DFT results

## WTaMg2O6 in R3
r2SCAN+U results
tantalum electric field gradient (Vzz): 2.15 ×10²¹ V/m²
tantalum electric field gradient (EFG) asymmetry parameter: 0.00
unsigned quadrupole coupling constant (QCC) of Ta: 165 MHz
highest NQR transition frequency for Ta: 35.3 MHz
tungsten electric field gradient (Vzz): 1.93 ×10²¹ V/m²
tungsten electric field gradient (EFG) asymmetry parameter: 0.00

## ZnRuCoMn in F-43m
r2SCAN meta-GGA results
color coordinate L*: 81
color coordinate a*: 0.00
b* value: 2
C* (CIELAB color): 2

## rocksalt sodium fluoride in Fm-3m
HSE06 hybrid DFT results
computed energy gap: 8.42 eV
expt.: band gap = 11.5 eV

## F-43m YPtSb(110) grown on Fm-3m Ar(110)
r2SCAN+rVV10 with HSE06 band edges results
valence-band offset (YPtSb minus Ar): 7.96 eV
conduction-band offset (YPtSb minus Ar): -1.81 eV